Computed values

C<sub>10</sub>H<sub>10</sub>Br<sub>4</sub> [P2<sub>1</sub>/c] / r²SCAN+rVV10 shifted to the HSE06 gap / n(589 nm) at 15° from c: 1.80 / n (λ = 589 nm, E at 28° to a): 1.92 / n<sub>b</sub>(589 nm): 2.12
RbCaScBr6 [P-31c] / r²SCAN+rVV10 shifted to the HSE06 gap / refractive index at 589 nm (E ⊥ c): 1.78 / refractive index at 589 nm for light polarized along c: 1.77
GeO [P2<sub>1</sub>2<sub>1</sub>2<sub>1</sub>] / r²SCAN shifted to the HSE06 gap / a-axis refractive index at 589 nm: 2.50 / n<sub>b</sub>(589 nm): 2.92 / refractive index at 589 nm for light polarized along c: 2.61; vs measured: GeO (amorphous): refractive index 1.78
copper zinc bromide (CuZnBr<sub>4</sub>) [I-4] / r²SCAN+rVV10 shifted to the HSE06 gap / refractive index at 589 nm (E ⊥ c): 2.47 / refractive index at 589 nm for light polarized along c: 2.38
dittmarite-type NH4NiPO4·H2O / r²SCAN+U+rVV10 shifted to the HSE06 gap / a-axis refractive index at 589 nm: 1.64 / n<sub>b</sub>(589 nm): 1.63 / refractive index at 589 nm for light polarized along c: 1.66
Li4ScPu3Se8 [R-3m] / r²SCAN shifted to the HSE06 gap / refractive index at 589 nm (E ⊥ c): 3.05 / refractive index at 589 nm for light polarized along c: 2.68
magnesium indium tantalum nitride (Mg<sub>2</sub>InTaN<sub>4</sub>) [I-42m] / r²SCAN shifted to the HSE06 gap / refractive index at 589 nm (E ⊥ c): 2.37 / refractive index at 589 nm for light polarized along c: 2.29
cesium rubidium plutonium oxide (Cs<sub>4</sub>RbPu<sub>3</sub>O<sub>12</sub>) [I4/mmm] / r²SCAN shifted to the HSE06 gap / refractive index at 589 nm (E ⊥ c): 2.35 / refractive index at 589 nm for light polarized along c: 2.95
V5Se4S4 [C2/m] / r²SCAN shifted to the HSE06 gap / n(589 nm) at 27° from c: 2.49 / n (λ = 589 nm, E at 16° to a): 3.25 / n<sub>b</sub>(589 nm): 3.83
hexagonal K<sub>3</sub>Bi [P6<sub>3</sub>/mmc] / r²SCAN+rVV10 shifted to the HSE06 gap / refractive index at 589 nm (E ⊥ c): 3.06 / refractive index at 589 nm for light polarized along c: 2.67
NaAlAsH [P63mc] / r²SCAN shifted to the HSE06 gap / refractive index at 589 nm (E ⊥ c): 2.73 / refractive index at 589 nm for light polarized along c: 2.35
potassium lead tin chloride (K<sub>2</sub>PbSnCl<sub>6</sub>) [R3] / r²SCAN shifted to the HSE06 gap+SOC / refractive index at 589 nm (E ⊥ c): 2.01 / refractive index at 589 nm for light polarized along c: 1.96